First-principles data

| Crystal | Space group | Theory | Result |
|---|---|---|---|
| double perovskite Sr2AlTaO6 | Fm-3m, #225 | WC | conventional cell volume (40 atoms) 471.9 Å³ |
| FrZnBi | P-6m2, #187 | DFT (r2SCAN) | conventional cell volume 121.3 Å³; number of atoms in the cell 3 |
| CaSe | P63/mmc, #194 | DFT-LDA | conventional cell volume 119.1 Å³; number of atoms in the cell 4 |
| AgCuZnSnTe4 | I-4, #82 | DFT (PBEsol) | conventional cell volume 472.4 Å³; number of atoms in the cell 16 |
| MnInAl2 | I4/mmm, #139 | MACE-MPA-0 (machine-learned potential) | conventional cell volume 134.1 Å³; number of atoms in the cell 8 |
| ZrMnRh2 | Fm-3m, #225 | DFT (r2SCAN) | conventional cell volume (16 atoms) 254.2 Å³ |
| Ga2O3 | Pnma | DFT (r2SCAN) | conventional cell volume (20 atoms) 231.4 Å³ |
| Sc5Os2O12 | C2/m | DFT (r2SCAN) | conventional cell volume (38 atoms) 430.2 Å³ |
| ordered Ta0.5Nb0.5N | P-6, #174 | PET-OMat-S (machine-learned potential) | conventional cell volume 139.5 Å³; number of atoms in the cell 12; volume per atom 11.62 Å³ |
| BaMg2Ti2O7 | Cmm2 | DFT (r2SCAN) | conventional cell volume (48 atoms) 558.0 Å³ |
| CsRbGe2F6 | Pm, #6 | N12 | conventional cell volume (10 atoms) 218.4 Å³ |
| Na2GeSe3 | P21/c | DFT (r2SCAN) | conventional cell volume (24 atoms) 643.0 Å³; volume per atom 26.79 Å³ |
| KGeO3 | P4mm | hybrid DFT (HSE06) | conventional cell volume 70.72 Å³; number of formula units Z 1 |
| ZrNbWAl9 | Fmm2 | DFT (PBEsol) | conventional cell volume 756.8 Å³; number of formula units Z 4; volume per atom 15.77 Å³ |
| NaNbO3 | P4mm, #99 | DFT (r2SCAN) | conventional cell volume (Z = 1) 62.36 Å³ |
| Ti2Sn | P-62m, #189 | DFT (r2SCAN) | conventional cell volume (9 atoms) 171.2 Å³; volume per atom 19.02 Å³ |
| Ag14In7Ga6IrO28 | P-3, #147 | r2SCANh | conventional cell volume 745.9 Å³; number of atoms in the cell 56; volume per atom 13.32 Å³ |
| RbSi2P3 | C2/c, #15 | DFT (r2SCAN) | conventional cell volume (96 atoms) 2254 Å³ |
| K2TlSmI6 | R3, #146 | r2SCAN+rVV10 | conventional cell volume (hexagonal axes) 1389 Å³; number of atoms in the cell 30 |
| PbYCuSe3 | Cmcm, #63 | DFT (r2SCAN) | conventional cell volume (24 atoms) 583.0 Å³ |
| In2ZrBr6 | P4/mnc, #128 | DFT (r2SCAN) | conventional cell volume (Z = 2) 592.6 Å³ |
| InSbS2 | C2/m, #12 | SOGGA | conventional cell volume (16 atoms) 407.5 Å³; volume per atom 25.47 Å³ |
| KCuCl2 | R-3m | DFT (r2SCAN) | conventional cell volume (hexagonal axes, Z = 3) 424.0 Å³; volume per atom 35.33 Å³ |
| rock-salt TiN | Fm-3m | RPBE | conventional cell volume 77.88 Å³; number of atoms in the cell 8 |